DFT (r2SCAN) run on Sn₂SiC in R3m, no. 160 finished: unit-cell volume (hexagonal axes) = 256.5 Å³, number of formula units Z = 3, volume per atom = 21.38 Å³
r²SCAN+rVV10 run on RhPt₂SnBi₂ in P-3m1, no. 164 finished: unit cell volume = 254.6 Å³, number of atoms in the cell = 12, volume per atom = 21.22 Å³
DFT (PBEsol) run on ScAlSi in Cmcm finished: cell volume (12 atoms) = 204.5 Å³, volume per atom = 17.04 Å³
DFT (PBEsol) run on Li₃NbO₄ in Pmn2₁, no. 31 finished: unit-cell volume = 177.9 Å³, number of formula units Z = 2
r²SCAN+rVV10 run on Ba₃TiS₅ in I4/mcm, no. 140 finished: unit-cell volume (36 atoms) = 983.5 Å³, volume per atom = 27.32 Å³
DFT (r2SCAN) run on WMo in Imma, no. 74 finished: cell volume V = 126.1 Å³, number of formula units Z = 4
PET-OMat-S+D3(BJ) (machine-learned potential) run on ordered Mg₀.₁₂₅Zn₀.₈₇₅O in Cm, no. 8 finished: unit cell volume (32 atoms) = 387.3 Å³
PET-OMat-S+D3(BJ) (machine-learned potential) run on CuAgHgSiS₄ in I-4, no. 82 finished: conventional cell volume (Z = 2) = 325.0 Å³
DFT (r2SCAN) run on MgZn₄Se₅ in I-4, no. 82 finished: cell volume V = 468.2 Å³, number of formula units Z = 2, volume per atom = 23.41 Å³
MACE-MPA-0 (machine-learned potential) run on AgIn2AsS2 in I-4m2 finished: unit cell volume = 323.3 Å³, number of formula units Z = 2, volume per atom = 26.94 Å³
r²SCAN+D3(BJ) run on WMo₃S₇Se in P3m1, no. 156 finished: unit-cell volume = 218.5 Å³, number of atoms in the cell = 12
PET-MAD-S 1.6+D3(BJ) (machine-learned potential) run on GaSCl in R3m, no. 160 finished: unit cell volume (hexagonal axes, 9 atoms) = 209.5 Å³
MACE-MPA-0 (machine-learned potential) run on Pb2HfTiO6 in Pmm2 finished: volume of the conventional unit cell (10 atoms) = 139.7 Å³
DFT (PBEsol) run on ordered BaSe₀.₅Te₀.₅ in P4/mmm, no. 123 finished: unit cell volume (4 atoms) = 155.1 Å³
r²SCAN+U run on Mn9O8F2 in P2 finished: cell volume (19 atoms) = 271.1 Å³
DFT (r2SCAN) run on zinc blende InSb finished: cell volume = 281.8 Å³, number of formula units Z = 4